We ran DFT (r2SCAN) on ZrRhGe (Pnma) and found that its plasma frequency is 3.1 eV, its Fermi-surface rms of the electron group velocity is 0.32 ×10⁶ m/s, its density of states at the Fermi level for both spins is 0.60 per eV per atom, its λ is 0.62, its transport electron-phonon coupling constant is 0.65 and its phonon energy at which the cumulative transport electron-phonon coupling reaches half its total is 16 meV.
We ran DFT (r2SCAN) on Mg6Ag5Ge (P2/m) and found that its mean Bader charge on magnesium atoms is 1.56 e, its mean Bader charge on silver atoms is -1.51 e and its mean Bader charge on germanium atoms is -1.79 e.
We ran TM on Ca1 Ge1 Ni1 (No. 129) (remark: doubtful: it includes the strain energy of another functional's geometry) and found that its E_f is -0.56 eV/atom.
When Br7 Cs3 Pu1 (No. 8) is calculated with r2SCAN+rVV10 shifted to the HSE06 gap, the 589 nm refractive index along an indicatrix axis inclined at 45° to a is 1.90, the principal refractive index at 589 nm (4° from b) is 1.95 and the principal refractive index at 589 nm (axis inclined 25° to c) is 2.08.
We ran r2SCAN+rVV10 on LuVO₄(110)/SrSe(100) and found that its work of separation is 0.58 J m⁻², its shortest interfacial contact distance is 2.43 Å and its interface dipole (ID) is 0.63 eV.
We ran DFT (r2SCAN) on O2 Rb1 Sc1 (No. 194) (1.5 GPa) (remark: without LO-TO splitting) and found that its ω_max(Γ) is 608 cm^-1.
We ran DFT (r2SCAN) on Ta4NbIr5 (P4/mmm) and found that its ρλ figure of merit along the worst transport axis is 8.99 ×10⁻¹⁶ Ω m².
When Ta5W (P4/mmm) is calculated with DFT (r2SCAN) (remark: without LO-TO splitting), the ω_max(Γ) is 177 cm^-1.
We ran DFT (PBEsol) on Fe on the Ni site in Ag1 In1 Ni4 (No. 216) (on 1 of 16 sublattice sites) (remark: doubtful) and found that its relative change in volume per atom is 0.506 %.
When K4ZnSeS2 (P-1) is calculated with a learned potential, on a structure that the potential relaxed and DFT didn't, the mean atomic volume of the structure optimised with a machine-learned potential and not with DFT is 28.81 Å^3/atom, the MLIP formation energy (MLIP-relaxed structure, no DFT relaxation) is -1.216 eV/atom and the ML-potential decomposition energy (negative if stable, structure relaxed by the potential and not by DFT) is 58 meV per atom.
We ran DFT (r2SCAN) on B5 H2 In1 O10 (No. 5) and found that its most intense Raman peak is 483 cm^-1, its percent area of the most intense Raman band is 11, its Raman efficiency (strongest line) is 10 ×10⁻⁹ per cm per sr, its spectrally integrated Raman efficiency (all bands) is 88 ×10⁻⁹ per cm per sr and its average high-frequency dielectric constant ε∞ is 2.97.
When C₁₀H₄O₂S₂ (No. 14) is calculated with r2SCAN+rVV10, the first-neighbor distance r(C–H) is 1.08 Å, the first-neighbor distance r(C–O) is 1.23 Å, the dNN(C–C) is 1.37 Å and the first-neighbor distance r(C–S) is 1.71 Å.
When Cl6 K1 Li2 Sb1 (No. 148) is calculated with r2SCAN+rVV10, the mean Bader atomic volume of potassium is 21.5 Å3, the mean Bader atomic volume of lithium is 3.7 Å3, the mean Bader atomic volume of antimony is 18.3 Å3 and the mean Bader atomic volume of chlorine is 32.4 Å3.
When Pd8 Sn1 (No. 139) is calculated with DFT (r2SCAN), the Pd 4d orbital occupancy per atom is 9.3, the occupied Pd 4d band center relative to the Fermi level is -2.53 eV, the Sn 5s orbital occupancy per atom is 1.3, the occupied Sn 5s band center relative to the Fermi level is -8.34 eV, the Sn 5p orbital occupancy per atom is 2.4 and the occupied Sn 5p band center relative to the Fermi level is -4.25 eV.
We ran r2SCAN+rVV10 on Br2 Cs2 F2 Pb1 (No. 139) and found that its distance to the convex hull is 40 meV per atom, its atomisation energy per atom is 3.59 eV/atom, its mass density is 5.22 g/cm^3 and its formation energy per atom including spin-orbit coupling is -2.200 eV/atom.
When C24H14F12N4O8Rh2 (P-1) is calculated with r2SCAN+rVV10 shifted to the HSE06 gap, the principal refractive index at 589 nm (axis inclined 34° to c) is 0.00, the principal refractive index at 589 nm (37° from b) is 1.56 and the 589 nm refractive index along an indicatrix axis inclined at 40° to a is 1.90.
We ran DFT (r2SCAN) on ScMoC2 (R-3m) and found that its B0 is 257 GPa.
When Cu2 Mn1 Zn1 (No. 123) ((001) biaxial strain, ε = -1%) is calculated with MACE-MPA-0 (machine-learned potential) (remark: doubtful: it relaxed to a cell whose proportions differ from the given one's by over 8%), the strain-induced change in total energy is 0.190 meV per atom and the average in-plane normal stress (+ tensile, − compressive) is -0.239 GPa.
When PbTiO3 (P21/c) is calculated with DFT (r2SCAN), the r²SCAN bandgap excluding SOC is 2.57 eV.
When Cr4Al3 (I4/mmm) is calculated with DFT (r2SCAN), the rigidity modulus is 106 GPa, the Young modulus is 239 GPa, the Poisson's ratio ν is 0.13, the mass density is 5.07 g/cm^3, the bulk modulus −V(∂P/∂V) is 107 GPa and the universal anisotropy factor AU is 0.58.
We ran DFT (r2SCAN) on Al1 Ga2 Zn3 (No. 194) and found that its mean Bader atomic volume of zinc is 15.4 Å3, its mean Bader atomic volume of gallium is 16.6 Å3 and its mean Bader atomic volume of aluminum is 14.9 Å3.
When Cu2 Sr1 Zn3 (No. 63) is calculated with DFT (r2SCAN), the mean Bader charge on strontium atoms is 1.34 e, the mean Bader charge on copper atoms is -0.37 e and the mean Bader charge on zinc atoms is -0.20 e.
We ran HSEsol on Pd1 Ta3 (No. 65) (remark: without LO-TO splitting) and found that its ω_max(Γ) is 185 cm^-1.
When L12 Pd₃Sn (No. 221) is calculated with HISS, the softest optical mode frequency at q = 0 (negative if unstable) is 101.6 cm^-1.
We ran DFT (PBEsol) on In3P2As (P63mc) (remark: doubtful: the gap is so narrow that the bands may be inverted) and found that its direction-averaged hole mass mh (harmonic mean) is 0.060 m₀.
We ran DFT (r2SCAN) on Nb1 Pt14 Zn1 (No. 123) and found that its unscreened Drude plasma frequency ħω_p is 4.52 eV, its minimum unscreened ħω_p over polarizations is 3.94 eV, its Q_LSP (−ε′/ε″) at 633 nm is 0.54, its solar absorptance αs (opaque) is 27 %, its daylight transmittance of a 10 nm film is 13 % and its width of the energy range where the principal components of Re ε differ in sign is 0.00 eV.
When holes in the valence band of Ag2 Ca1 F6 Pd1 (No. 12) is calculated with r2SCAN with spin–orbit coupling (remark: The undoped crystal's own electrons and holes change the coefficient by 10 μV/K or more up to 10¹⁸ per cm³ at 900 K, and the second set's often at heavier doping and lower temperature too. Those values hang on the gap, and on giving electrons and holes the same relaxation time. r2SCAN usually makes a gap too narrow. HSE06 gives these bands a gap of 3.35 eV; The holes are so heavy that they may hop rather than move in bands, which the calculation assumes), the S (300 K, doping 1e+18 cm⁻³) is 780 μV K⁻¹, the S (300 K, doping 1e+19 cm⁻³) is 582 μV K⁻¹, the S (300 K, doping 1e+20 cm⁻³) is 383 μV K⁻¹ and the S (300 K, doping 1e+21 cm⁻³) is 182 μV K⁻¹.
We ran hybrid DFT (HSE06) on Dy1 Np1 Po4 (No. 44) (remark: 4f levels left out) and found that its calculated E_gap is 0.00 eV.
We ran SOGGA11 on Ni2Al (I4/mmm) and found that its B0 is 141 GPa.
When the (100) surface of In4GaP2As3 (C2) (18.7 Å film) is calculated with hybrid DFT (HSE06), the valence band maximum below the vacuum level is 4.87 eV.
When Rb2 Se4 Sm1 Y1 (No. 10) is calculated with hybrid DFT (HSE06) (remark: 4f levels left out), the calculated minimum direct band gap is 2.70 eV.
When ordered Mg₀.₅Zn₁.₅Ni (No. 191) is calculated with DFT (r2SCAN), the E_f is -0.21 eV/atom.